{"compound": "RhCo3Ni2", "space_group": "Pm", "method": "DFT (PBEsol)", "remark": "doubtful: it relaxed to a cell whose proportions differ from the given one's by over 8%", "cell volume V (Z = 1) [Å³]": 66.38}
{"compound": "SrCa3Ge2O8", "space_group": "Pm, No. 6", "method": "hybrid DFT (HSE06)", "unit-cell volume [Å³]": 170.9, "number of formula units Z": 1, "volume per atom [Å³]": 12.21}
{"compound": "PdTl2F6", "space_group": "Fm-3m", "method": "B1WC", "cell volume V (36 atoms) [Å³]": 621.5}
{"compound": "MgHg2Cl6", "space_group": "C2/m, No. 12", "method": "DFT (r2SCAN)", "cell volume V (18 atoms) [Å³]": 454.7}
{"compound": "InAl2PAs2", "space_group": "Immm, No. 71", "method": "DFT (PBEsol)", "cell volume (Z = 2) [Å³]": 225.4}
{"compound": "CrOF", "space_group": "Pmmn, No. 59", "method": "r2SCAN+U+rVV10", "unit-cell volume (6 atoms) [Å³]": 64.20}
{"compound": "TaGe2Sb", "space_group": "P3m1, No. 156", "method": "r2SCAN+D3(BJ)", "unit cell volume [Å³]": 292.1, "number of atoms in the cell": 12, "volume per atom [Å³]": 24.35}
{"compound": "Fe3Pt2Pd", "space_group": "P4/mmm", "method": "EAM (force field)", "conventional cell volume [Å³]": 77.92, "number of formula units Z": 1}
{"compound": "blue gold (AuIn2)", "method": "DFT (r2SCAN)", "unit cell volume (12 atoms) [Å³]": 284.3}
{"compound": "thorium(IV) sulfide", "space_group": "Fm-3m, No. 225", "method": "r2SCAN+rVV10", "unit cell volume (Z = 4) [Å³]": 295.0, "volume per atom [Å³]": 24.58}
{"compound": "Sb3AsS6", "space_group": "Pmc21, No. 26", "method": "DFT (r2SCAN)", "unit-cell volume [Å³]": 507.2, "number of formula units Z": 2}
{"compound": "RuGe", "space_group": "F-43m, No. 216", "method": "DFT (PBEsol)", "unit cell volume [Å³]": 159.2, "number of atoms in the cell": 8}